DFT results

- tantalum antimonide (Ta5Sb4) [I4/m, No. 87], (210) surface plane: DFT-r2SCAN (remark: perhaps lowered by a distortion) γ_surf 0.98 J m⁻²